Q: What does r2SCAN+rVV10 give for GaS5SbSn2 (R3m) (remark: doubtful: it relaxed to a cell whose proportions differ from the given one's by over 8%)?
A: The volume of the unit cell (hexagonal axes, Z = 3) is 662.9 Å³.

Q: What does HSEsol give for K2Se6Sn2Zn (P4/ncc)?
A: The cell volume (Z = 4) is 1304 Å³.

Q: What does r²SCAN give for Ni2Ti5Zn4 (I4/mmm)?
A: The unit-cell volume (22 atoms) is 318.8 Å³ and the volume per atom is 14.49 Å³.

Task: estimate the r2SCAN+rVV10 result for mercury selenide (P-3m1).
Answer: conventional cell volume (Z = 2) 114.5 Å³

Q: What does MS-B86bl give for AgGeInS2Te2 (C2)?
A: The cell volume V is 424.1 Å³, the number of atoms in the cell is 14 and the volume per atom is 30.30 Å³.

Task: estimate the MACE-MPA-0 (machine-learned potential) result for InAlSO2 (P1).
Answer: cell volume 166.4 Å³, number of formula units Z 2 and volume per atom 16.64 Å³

Q: What does r²SCAN give for Zr4SiN5 (R-3m)?
A: The cell volume V (hexagonal axes) is 337.6 Å³ and the number of formula units Z is 3.

Q: What does r²SCAN give for Ag3K2O6Pb2 (P-31m)?
A: The cell volume (Z = 1) is 219.7 Å³.

Task: estimate the r2SCAN+U result for MgNi4O9 (P2/c).
Answer: volume of the conventional unit cell 354.5 Å³ and number of formula units Z 2

Task: estimate the r2SCAN+rVV10 result for F6MgPdRb2 (I4/mmm).
Answer: cell volume (20 atoms) 301.8 Å³ and volume per atom 15.09 Å³

Task: estimate the r²SCAN result for Cs2IrNiO6 (P-3m1).
Answer: cell volume 176.0 Å³, number of atoms in the cell 10 and volume per atom 17.60 Å³

Task: estimate the MACE-MPA-0 (machine-learned potential) result for Cd5Mg3O8 (P3m1).
Answer: unit cell volume 242.7 Å³ and number of formula units Z 1